Compound  Space group  Method  Result
TiPd2Zn  #123  PET-OMAD-S (machine-learned potential)  unit cell volume (Z = 1) 58.31 Å³
MgRuCuZn  #47  DFT-LDA  cell volume V (4 atoms) 52.68 Å³
ScLa2Y  I-4m2  HSE06 hybrid DFT  unit cell volume 270.1 Å³; number of formula units Z 2
CuBe2Ta3N3  P3m1  r2SCAN meta-GGA  unit-cell volume 93.87 Å³; number of formula units Z 1; volume per atom 10.43 Å³
AgAsS2  #9  DFT (PBE)  conventional cell volume 377.1 Å³; number of atoms in the cell 16
LiVO(PO4)  P1  r²SCAN+U+rVV10  cell volume V 166.7 Å³; number of atoms in the cell 16; volume per atom 10.42 Å³
W2Os2Al11  #2  r2SCAN meta-GGA  unit cell volume 228.9 Å³; number of formula units Z 1
Ta3NiPt  Fmm2  PET-OMat-S (machine-learned potential)  unit cell volume (20 atoms) 325.6 Å³
Ca2SiAl  #63  DFT-LDA  volume of the unit cell 353.3 Å³; number of atoms in the cell 16; volume per atom 22.08 Å³
InSb  -  WC  unit cell volume (Z = 4) 281.6 Å³; volume per atom 35.20 Å³
1T-ZrSe2  #164  BEEF-vdW  cell volume V (Z = 1) 83.94 Å³
NbZrCN  #123  MACE-MPA-0 (machine-learned potential)  unit cell volume 47.05 Å³; number of formula units Z 1
CdI  C2/m  r²SCAN+D4  conventional cell volume 584.5 Å³; number of formula units Z 8
Sc4NiPt5  #12  r2SCAN meta-GGA  unit cell volume (20 atoms) 345.8 Å³
Zr2IrAu  #26  PET-OMat-S (machine-learned potential)  cell volume V 156.8 Å³; number of formula units Z 2; volume per atom 19.60 Å³
LuNbO4  #65  DFT (PBEsol)  volume of the conventional unit cell 152.3 Å³; number of atoms in the cell 12